Ni3Rh2Ir2 (C2/m) | r2SCAN | 46 component of the elastic stiffness tensor in Voigt notation: -4.4 GPa
Fe₂Co (P3̄m1) | r2SCAN | 11 component of the elastic stiffness tensor in Voigt notation: 369 GPa | 12 component of the elastic stiffness tensor in Voigt notation: 121 GPa | 13 component of the elastic stiffness tensor in Voigt notation: 104 GPa | 33 component of the elastic stiffness tensor in Voigt notation: 389 GPa | 44 component of the elastic stiffness tensor in Voigt notation: 100 GPa | 14 component of the elastic stiffness tensor in Voigt notation: -28.7 GPa